Within PBEsol+DMFT, intermetallic Hf₅MnCo₄ (No. 123) is found to have an electronic specific heat coefficient of 45.48 mJ/(mol K²). YCoAl5 (P4/mmm) was studied in PBEsol+DMFT, where its electronic specific heat coefficient equals 4.627 mJ/(mol K²). ZrPd2Cu (I4/mmm) was studied in PBEsol+DMFT, where its electronic specific heat coefficient equals 3.804 mJ/(mol K²). V₄Mg₂CN (No. 164) was studied in PBEsol+DMFT, where its electronic specific heat coefficient equals 13.312 mJ/(mol K²). niobium gallium carbide MAX phase (Nb2GaC) (No. 194) was studied in PBEsol+DMFT, where its electronic specific heat coefficient equals 4.528 mJ/(mol K²). intermetallic Pt₂NiCuAl₂ (No. 160) (shear strain of +4.5% between the [1-100] and [11-20] directions) was studied in PBEsol+DMFT, where its electronic specific heat coefficient equals 10.980 mJ/(mol K²). Within PBEsol+DMFT, TiP (titanium phosphide) (No. 225) (in the AlP lattice) is found to have an electronic specific heat coefficient of 3.952 mJ/(mol K²). Within PBEsol+DMFT, RuCoNiCu2Al5 (Amm2) is found to have an electronic specific heat coefficient of 10.30 mJ/(mol K²). Within PBEsol+DMFT, MnAl4 (Im-3m) is found to have an electronic specific heat coefficient of 14.205 mJ/(mol K²). intermetallic BaNiGa₃ (No. 107) was studied in PBEsol+DMFT, where its electronic specific heat coefficient equals 7.750 mJ/(mol K²). intermetallic TiV₂Mn₃ (No. 123) was studied in PBEsol+DMFT, where its electronic specific heat coefficient equals 19.254 mJ/(mol K²). Within PBEsol+DMFT, BaLa2Ru (R3m) is found to have an electronic specific heat coefficient of 5.328 mJ/(mol K²). Within PBEsol+DMFT, a (001) slab of intermetallic Ru₂Ni (No. 63) (slab thickness = 6.3 Å) is found to have an electronic specific heat coefficient of 13.731 mJ/(mol K²). Within PBEsol+DMFT, magnesium cobalt boride (MgCo₂B₂) (No. 139) is found to have an electronic specific heat coefficient of 2.960 mJ/(mol K²). A slab model of the (10-10) surface of intermetallic CoSn (ca. 10 Å thick, outermost tin exchanged for silicon) was studied in PBEsol+DMFT, where its electronic specific heat coefficient equals 12.850 mJ/(mol K²). Within PBEsol+DMFT, the (001) surface of NiCuTe (P4/nmm) (5.8 Å film) is found to have an electronic specific heat coefficient of 6.828 mJ/(mol K²). cesium cobalt phosphide (CsCo₂P₂) (No. 139) (ε_[001] = -0.8%, uniaxial) was studied in PBEsol+DMFT, where its electronic specific heat coefficient equals 7.360 mJ/(mol K²). Within PBEsol+DMFT, calcium titanium platinum germanide (CaTiPt₂Ge) (No. 119) is found to have an electronic specific heat coefficient of 9.325 mJ/(mol K²). Ni9ZnIn2 (P4/mmm) was studied in PBEsol+DMFT, where its electronic specific heat coefficient equals 92.81 mJ/(mol K²). D022 VPt3 (I4/mmm) (+0.75% uniaxial strain along [110]) was studied in PBEsol+DMFT, where its electronic specific heat coefficient equals 16.536 mJ/(mol K²). A (001) slab of intermetallic Ti₅MoMn₆ (No. 71) (slab thickness = 18.7 Å) was studied in PBEsol+DMFT, where its electronic specific heat coefficient equals 48.23 mJ/(mol K²). intermetallic CrIr₂ (No. 12) was studied in PBEsol+DMFT, where its electronic specific heat coefficient equals 9.708 mJ/(mol K²). Within PBEsol+DMFT, intermetallic Sc₃CoAl₄ (No. 229) is found to have an electronic specific heat coefficient of 29.768 mJ/(mol K²). Within PBEsol+DMFT, intermetallic VZn₃ (No. 63) is found to have an electronic specific heat coefficient of 19.696 mJ/(mol K²).